Simulation summary

ScAgAu2Zn2 (P-3m1) | r²SCAN | nearest neighbours (Au–Zn) 2.59 Å | nearest neighbours (Ag–Zn) 2.88 Å | nearest neighbours (Sc–Au) 2.95 Å
ScAu2In (Fm-3m) | r²SCAN | shear modulus 25.3 GPa | Young's modulus 70.9 GPa | Poisson ratio 0.40 | density 12 g/cm³ | hydrostatic bulk modulus 117 GPa | universal anisotropy index 7.0
monoclinic As2Se3 (P21/c) | r2SCAN+D4 | energy of a vacancy of Se in a face 0.85 eV
perovskite thulium orthochromite | Boltzmann equation in r2SCAN+U (remark: without scattering by spins) | ratio of the best direction's lattice thermal conductivity to the worst's at 300 K by the Boltzmann equation in r2SCAN+U 1.19 | lattice thermal conductivity in its worst direction at 300 K by the Boltzmann equation in r2SCAN+U 7.82 W/(m K) | mean lattice thermal conductivity in r2SCAN+U at 300 K 8.50 W/(m K)
Ga4PSb3 (Cm, No. 8), (001)-plane biaxial strain: -0.8% | HSE | energy relative to the unstrained cell 1.265 meV/atom | mean in-plane stress, positive in tension -0.963 GPa
LiI (110) on a Ba4Ta2O9 (10-10) substrate | r2SCAN+rVV10 with HSE06 band edges | valence offset (film less substrate) 1.38 eV | conduction offset (film less substrate) 0.739 eV
Nb2Si2Y (I4/mmm, No. 139) | r²SCAN (remark: metallic, and in good metals electrons carry most of the heat) | bulk over shear modulus 2.71 | longitudinal sound speed 5.94 km/s | transverse sound speed 2.95 km/s | mean sound speed 3.31 km/s | Debye temperature 371 K | minimum lattice thermal conductivity 0.93 W/(m K)
SrPdAs (P-6m2) | r²SCAN | mean Bader basin volume (Sr) 19.1 Å³ | mean Bader basin volume (Pd) 24.7 Å³ | mean Bader basin volume (As) 27.3 Å³